Calculated properties

1. CrMnAs2 (space group #164): DFT (r2SCAN) interband imaginary permittivity ε″ at 3 eV 11, interband imaginary permittivity ε″ at 5 eV 8.5
2. Sc3PtAuIn3 (space group #174): DFT (r2SCAN) interband imaginary permittivity ε″ at 3 eV 14, interband imaginary permittivity ε″ at 5 eV 7.8
3. TiIrP (space group #62): DFT (r2SCAN) interband imaginary permittivity ε″ at 3 eV 17, interband imaginary permittivity ε″ at 5 eV 9.5
4. LaNi2Ga3 (space group #63): DFT (r2SCAN) interband imaginary permittivity ε″ at 0.5 eV 62, interband imaginary permittivity ε″ at 0.75 eV 35, interband imaginary permittivity ε″ at 1 eV 30, interband imaginary permittivity ε″ at 1.25 eV 29, interband imaginary permittivity ε″ at 1.5 eV 22, interband imaginary permittivity ε″ at 2 eV 20
5. LaMgSn6 (space group #123): DFT (r2SCAN) interband imaginary permittivity ε″ at 0.5 eV 123, interband imaginary permittivity ε″ at 0.75 eV 97, interband imaginary permittivity ε″ at 1 eV 76, interband imaginary permittivity ε″ at 1.25 eV 62, interband imaginary permittivity ε″ at 1.5 eV 39, interband imaginary permittivity ε″ at 2 eV 26
6. SrPd2Al10 (space group #63): DFT (r2SCAN) interband imaginary permittivity ε″ at 0.5 eV 135, interband imaginary permittivity ε″ at 0.75 eV 83, interband imaginary permittivity ε″ at 1 eV 60, interband imaginary permittivity ε″ at 1.25 eV 51, interband imaginary permittivity ε″ at 1.5 eV 45, interband imaginary permittivity ε″ at 2 eV 30
7. La8As3Se4S (space group #166): r2SCAN+rVV10 interband imaginary permittivity ε″ at 0.5 eV 13, interband imaginary permittivity ε″ at 0.75 eV 3.0, interband imaginary permittivity ε″ at 1 eV 1.2, interband imaginary permittivity ε″ at 1.25 eV 0.76, interband imaginary permittivity ε″ at 1.5 eV 0.65, interband imaginary permittivity ε″ at 2 eV 1.2
8. Y2InAs (space group #166): r2SCAN+rVV10 interband imaginary permittivity ε″ at 3 eV 11, interband imaginary permittivity ε″ at 5 eV 7.3
9. β-Sn: DFT (r2SCAN) interband imaginary permittivity ε″ at 3 eV 5.6, interband imaginary permittivity ε″ at 5 eV 4.2
10. SbAs3 (space group R3m): r2SCAN+rVV10 interband imaginary permittivity ε″ at 3 eV 34, interband imaginary permittivity ε″ at 5 eV 7.2
11. CrMnFe (space group #156): DFT (r2SCAN) interband imaginary permittivity ε″ at 3 eV 19, interband imaginary permittivity ε″ at 5 eV 8.7
12. YbPt4Hg (space group #216): DFT (r2SCAN) interband imaginary permittivity ε″ at 0.5 eV 57, interband imaginary permittivity ε″ at 0.75 eV 51, interband imaginary permittivity ε″ at 1 eV 43, interband imaginary permittivity ε″ at 1.25 eV 26, interband imaginary permittivity ε″ at 1.5 eV 20, interband imaginary permittivity ε″ at 2 eV 22